Calculated properties

Compound	Symmetry	System	Functional	Remark	Result
tetragonal Cu2 Mg1 Pd1	P4/mmm, #123	-	r2SCAN meta-GGA	-	interband ε2 (3 eV) 8.1; interband ε2 (5 eV) 5.9
tetragonal CuGaS$_{2}$(110) grown on tetragonal Si$_{3}$Ge(112) [diamond structure (110)]	-	-	r2SCAN+rVV10 with HSE06 band edges	-	valence offset (film less substrate) -0.909 eV; conduction offset (film less substrate) 0.449 eV
tetragonal Al1 Si1 Tc1	P4/nmm, #129	-	HSE06 hybrid DFT	-	complexity factor of the electrons in HSE06 5.7; electron mass in HSE06, in the lightest direction 0.44 mₑ; electron mass in HSE06, in the heaviest direction 0.83 mₑ; least vertical distance from the electrons' band to the next, near its edge, in HSE06 1.45 eV; assured complexity factor of the electrons in HSE06 4.4; assured density-of-states mass of the electrons in HSE06 1.70 mₑ
SrCaRh2In4	Amm2	-	r2SCAN meta-GGA	-	unscreened plasma energy of free electrons 4.48 eV; least unscreened plasma energy over polarisations 3.33 eV; lowest plasmon 11.96 eV; plasmonic quality −ε1/ε2 at 633 nm 0.34; sunlight absorbed by an opaque piece 40 %; daylight through a 10 nm film 36 %
tetragonal GdVO$_{4}$(110) grown on orthorhombic ZnSiN$_{2}$(100)	-	-	r2SCAN+rVV10 with HSE06 band edges	4f levels left out	valence offset (film less substrate) -1.49 eV; conduction offset (film less substrate) -1.91 eV
orthorhombic N1 Na5 O4 W1(1 1 0) surface	Cmc2$_{1}$, #36	NaO termination above NaO and NaWO, from the bulk band edges	HSE06 hybrid DFT	-	surface electron affinity 0.66 eV
tetragonal Hf1 Mg1 Rh4 Zn2	P4/mmm, #123	-	r2SCAN meta-GGA	-	volume 14.5 Å³ per atom
Zr3S2Se2Te2	C2/m	-	rev-vdW-DF2	-	formation energy -1.31 eV per atom
trigonal Ir1 Li1 Se2	P-3m1, #164	-	DFT-LDA	without LO-TO splitting	highest zone-center phonon 340 cm⁻¹
monoclinic Ag1 F6 Pd2	C2/m, #12	-	r2SCAN meta-GGA	-	volume 16.8 Å³ per atom
tetragonal Ag4 Ca1 La3	P4/mmm, #123	-	r2SCAN meta-GGA	-	states at the Fermi level per eV per atom of its element (Ca 3d) 0.49; states at the Fermi level per eV per atom of its element (La 5d) 1.15; states at the Fermi level per eV per atom of its element (La 4f) 0.14; states at the Fermi level per eV per atom of its element (Ag 4d) 0.063
tetragonal F4 Li1 O2 Re1	P-42$_{1}$m, #113	electrons in the conduction band	r2SCAN + spin-orbit coupling	The electrons are so heavy that they may hop rather than move in bands, which the calculation assumes	Seebeck coefficient at 300 K (doping 1e+18 per cm³) -830 μV/K; Seebeck coefficient at 300 K (doping 1e+19 per cm³) -632 μV/K; Seebeck coefficient at 300 K (doping 1e+20 per cm³) -433 μV/K; Seebeck coefficient at 300 K (doping 1e+21 per cm³) -234 μV/K
orthorhombic As1 Bi1 Sr1	Cmcm, #63	-	PET-OMat-S (machine-learned potential)	without LO-TO splitting	highest zone-center phonon 168 cm⁻¹
CaNiRuAs2	I-4m2	-	HSE06 hybrid DFT	-	calculated band gap 0.00 eV
Ba3PbCl8	I4/mmm	-	r2SCAN meta-GGA	-	magnetic moment 0.00 μB per atom
orthorhombic Co1 Nb1 Pt2	Pmmn, #59	-	r2SCAN + spin-orbit coupling	-	orbital moments (spins along b, Co) 0.059 μB; orbital moments (spins along c, Co) 0.039 μB
orthorhombic Ge2 Ir1 Pd1	Pmn2$_{1}$, #31	193Ir Mössbauer parameters	r2SCAN meta-GGA	-	isomer shift against Ir metal (Ir) -0.59 mm/s
orthorhombic Al1 O4 V1	Pnc2, #30	-	r2SCAN meta-GGA	-	bulk modulus 215 GPa
Hf3Sn	P42/n	(100) surface	r2SCAN+rVV10	-	work function 3.84 eV
CsRbLi2TiSe4	P2	-	N12-SX	-	calculated smallest direct gap 3.028 eV
NaCl-type KH(2 1 0) surface	-	KH termination above KH	r2SCAN meta-GGA	-	outer atoms move out from slab middle (K) -0.04 Å; outer atoms move out from slab middle (H) -0.07 Å
monoclinic Ca1 S7 Y4	Cm, #8	T/K = 300	r2SCAN meta-GGA	-	frequency below which heat is carried in 100 nm grains (50%) 83 cm-1; frequency below which heat is carried in 100 nm grains (90%) 201 cm-1
orthorhombic Ge1 Ta5	Cmmm, #65	-	r2SCAN meta-GGA	-	magnetic moment 0.00 μB per atom
Ca2AuCu3Ge4	P-4m2	In substituting for Au, 1 in 4	r2SCAN meta-GGA	-	density of states within about 0.4 eV of the Fermi level 0.350 states/eV per atom